Calculated properties

Compound & Space group & Theory & Formation energy relative to the convex hull [meV atom⁻¹] & Cohesive energy E$_c$ [eV/atom] & Mass per unit volume [g cm⁻³] \\
\hline
GePN$_3$ & P2$_1$ & r²SCAN & 24 & 4.60 & 4.05 \\
NaAsSe$_3$ & P2$_1$ & r2SCAN+rVV10 & 93 & 2.88 & 4.13 \\